Simulation summary

AgZr₂ScN (space group P4/mmm) by DFT (r2SCAN) => ε′(633 nm) 4.9, ε2 at 633 nm 16
Hf2PdAl (space group P4/nmm) by DFT (r2SCAN) => unscreened free-electron (Drude) plasma energy 3.20 eV, smallest principal Drude plasma energy ħω_p 2.33 eV, ħω of the lowest plasmon 15.64 eV, Q_LSP (−ε′/ε″) at 633 nm 0.13, solar absorptance of an opaque sample 43 %, visible transmittance T_vis at a film thickness of 10 nm 27 %
ZnRuBa₂N (space group P4/mmm) by r²SCAN+rVV10 => closest Ru–N contact distance 1.90 Å, closest Ba–N contact distance 2.86 Å, closest Ba–Zn contact distance 3.43 Å
Hf6TeSe3 (space group Amm2), +1.5% biaxial strain in the (001) plane by rVV10 => lowest q = 0 optical phonon frequency ν_opt (minus sign if imaginary) 62.70 cm-1